Simulation summary

La2MgNiO6 (C2/m, monoclinic) by r²SCAN+U -> density 6.65 g/cm³, energy above competing phases -8 meV/atom
In-Sn-Zn-O glass (cation ratio In:Sn:Zn = 60:30:10) by r²SCAN+rVV10 (remark: a learned potential made the glass) -> density 6.74 g/cm³
GeIn (F-43m, cubic) by r2SCAN -> density 5.35 g/cm³, energy above competing phases 253 meV/atom, cohesive energy 2.89 eV/atom, states at Fermi level 0.66 per eV per atom
Si-Al-B-O-N glass (cation ratio Si:Al:B = 59:22:19, N/(N+O) = 0.49) by r²SCAN+rVV10 (remark: a learned potential made the glass) -> density 2.680 g/cm³, Young's modulus 149.413 GPa, mean coordination of the cations 3.869, mean bond length 1.689 Å, formation energy -1.939 eV/atom